Computed values

r2SCAN gives monoclinic AgHfTeO₆ [C2/c, #15] a C11 of 232 GPa, a C12 of 116 GPa, a C13 of 51.3 GPa, a C22 of 178 GPa, a C23 of 21.9 GPa and a C33 of 93.5 GPa.
r2SCAN gives tetragonal Be₂TeS [I4̄2d, #122] a Be–S nearest-neighbor distance of 2.15 Å and a Be–Te nearest-neighbor distance of 2.43 Å.
HSE06 gives monoclinic MoO(P₂O₇) [C2/m, #12] a theoretical bandgap energy of 2.72 eV.
HSE06 + SOC gives electron transport in orthorhombic CuInTeS [I2₁2₁2₁, #24] a S at carrier concentration 1e+18 cm⁻³ and T = 600 K of -313 uV/K, a S at carrier concentration 1e+19 cm⁻³ and T = 600 K of -144 uV/K and a S at carrier concentration 1e+20 cm⁻³ and T = 600 K of -55 uV/K.
HSEsol+SOC predicts that cubic AuCuGaAl [F4̄3m, #216] (remark: without LO-TO splitting) has a maximum zone-center phonon frequency (no LO-TO splitting) of 216 cm⁻¹.
r2SCAN + SOC gives tetragonal ScCoNi₂C [P4/mmm, #123] a Co orbital magnetic moment (spin quantization axis along c) of 0.043 μB, a Ni orbital magnetic moment (spin quantization axis along c) of 0.008 μB, a C orbital magnetic moment (spin quantization axis along c) of -0.001 μB and a μ_orb of Sc (spins ∥ a) of -0.003 μB.
PBEsol predicts that orthorhombic Ca₃Sn₂O₇ [Cmmm, #65] has a hole conductivity effective mass (directional harmonic mean) of 1.073 m₀.
LDA gives monoclinic MgHgSn₂As₂P₂ [C2, #5] a ΔHf of -0.15 eV atom⁻¹.
HSE06 gives Si₀.₅₈Al₀.₂₃Sc₀.₁₉O₁.₇₉ glass (remark: a learned potential made the glass) a theoretical gap with tail states of 5.491 eV.
r2SCAN gives Ca2ZrSiO6 [P4/mmm] (2 + 2 superlattice) an atomic volume of 11.7 Å³/atom.
r2SCAN predicts that monoclinic Ni₂FeSe₄ [C2/m, #12] (remark: without LO-TO splitting) has a maximum zone-center phonon frequency (no LO-TO splitting) of 229 cm⁻¹.
PBEsol gives Ir7Ni3 [C2/m] (+0.75% biaxial strain in the (001) plane) (remark: doubtful) a magnetic moment per atom of 0.12 μB per atom.
r2SCAN gives grossite (CaAl₄O₇) (at 600 K) a median free path of the heat carriers of 14 nm, a median group velocity of heat-carrying phonons of 3.7 km s⁻¹ and a median relaxation time of heat-carrying phonons of 3.6 ps.
r2SCAN+U+rVV10 gives trigonal MoCl₃ [P3̄1c, #163] a G of 11.3 GPa, a Young's modulus of 28.4 GPa, a Poisson's ratio of 0.25, a crystallographic density Dx of 3.46 g/cm3, a bulk modulus −V(∂P/∂V) of 18.0 GPa and a universal anisotropy index (5G_V/GR + KV/KR − 6) of 1.6. In experiments on MoCl3 (monoclinic), the density is 3.74 g/cm³ (298 K).
r2SCAN with HSE06's shift predicts that amorphous Ge44Te32Se24 (remark: a learned potential made the glass) has an index of refraction at 1550 nm of 4.071.
r2SCAN+D3(BJ) gives a nanosheet of rhombohedral LaHCl₂ [R3m, #160] (2 layers) an energy of cleavage of 0.22 J/m2.
r2SCAN+D3(BJ) predicts that rhombohedral Ag₂TeBr₆ [R3̄, #148] (R-3 order with 33% unlike pairs) has an atomic volume of 27.2 Å³/atom.
Meep, on r2SCAN predicts that rhombohedral TiVN₂ [R3̄m, #166] has a dense L/S contrast of the mask of 97.7 % and a reticle-induced offset in best focus between two pitches of 5.4 nm.
r2SCAN gives IrNb3S6 [P6322] an optical reflectivity R at 450 nm of 37 %, an optical reflectivity R at 550 nm of 40 %, an optical reflectivity R at 633 nm of 42 % and an optical reflectivity R at 650 nm of 42 %.
r2SCAN predicts that monoclinic Cs₃In₃(PO₄)₄ [C2/c, #15] has a B0 of 59 GPa.
PBEsol gives Ni substituting for Rh in CrFe4Rh [F-43m] (1 in 4) (remark: doubtful) a cell parameter a of 6.493 Å, an average nearest-neighbor distance at the 16-coordinate dopant site of 2.706 Å and a relative change in volume per atom of -0.731 %.
r2SCAN predicts that monoclinic La₂Ru₂Si₂B [C2/m, #12] has an imaginary dielectric function ε2 (interband only) at 3 eV of 14 and an imaginary dielectric function ε2 (interband only) at 5 eV of 8.9.
r2SCAN predicts that skutterudite PrOs₄P₁₂ has an optical reflectivity R at 450 nm of 42 %, an optical reflectivity R at 550 nm of 41 %, an optical reflectivity R at 633 nm of 45 % and an optical reflectivity R at 650 nm of 46 %.
HSE06 gives orthorhombic CeTe₂O₆ [Pbcn, #60] a theoretical Eg^dir of 2.58 eV and a theoretical Eg (with SOC) of 2.35 eV.